Compound	Space group	Case	Method	Result
C$_{19}$H$_{13}$BrO$_{3}$S	P$\bar{1}$, No. 2	-	r2SCAN+rVV10	hull distance 237 meV atom⁻¹; cohesion energy 5.24 eV per atom; crystallographic density D$_{x}$ 1.76 g/cm³
PtK$_{2}$Se$_{2}$	C2/m, No. 12	-	GGA-PBEsol	average volume per atom 26.5 Å3/atom
Ni$_{2}$YB$_{2}$C	I4/mmm, No. 139	-	rev-vdW-DF2	heat of formation -0.56 eV per atom
Tl3SbS4	P-1	electrons	HSE06 + spin-orbit coupling	Seebeck coefficient α for a doping density of 1e+18/cm³ at 600 K -524 μV K⁻¹; Seebeck coefficient α for a doping density of 1e+19/cm³ at 600 K -329 μV K⁻¹; Seebeck coefficient α for a doping density of 1e+20/cm³ at 600 K -156 μV K⁻¹; Seebeck coefficient α for a doping density of 1e+21/cm³ at 600 K -58 μV K⁻¹
GaAu$_{2}$Mg$_{3}$Ca$_{2}$	Cm, No. 8	(010) facet, film thickness 10.9 Å	GGA-PBEsol	calculated VBM–CBM gap 0.00 eV
NbTiBi$_{3}$O$_{9}$	I4mm, No. 107	-	r2SCAN shifted to the HSE06 gap + spin-orbit coupling	long-wavelength refractive index 2.50; electronic part of the relative permittivity (ε$_{el}$) 6.23; n at 589 nm 2.62; double refraction at long wavelengths 0.130; Δn(589 nm) 0.159; V$_{d}$ 17
Ga$_{2}$Sc$_{5}$Si	I4/mcm, No. 140	-	r²SCAN	ρλ product along the least favorable axis 32.2 ×10⁻¹⁶ Ω m²; spin polarization P of the electric current 16 %
NiTe$_{2}$	Pa$\bar{3}$, No. 205	-	r2SCAN+rVV10	magnetic moment 0.00 Bohr magnetons per atom
Ce$_{3}$Rb$_{4}$SbSe$_{8}$	R$\bar{3}$m, No. 166	-	r2SCAN+rVV10	width of the fully spin-polarized energy window below the VBM 0.02 eV; onset of opposite-spin states above the bottom of the conduction band 0.05 eV
YCeK$_{2}$Te$_{4}$	P2/m, No. 10	-	r2SCAN+rVV10	calculated minimum direct band gap 1.03 eV; calculated SOC-corrected band gap 0.97 eV
RuBi$_{2}$O$_{5}$	P$\bar{1}$, No. 2	-	r2SCAN+rVV10	calculated minimum direct band gap 0.42 eV
TaSi$_{2}$ deposited on Ge(110)	-	-	r²SCAN	interfacial energy 1.34 J m-2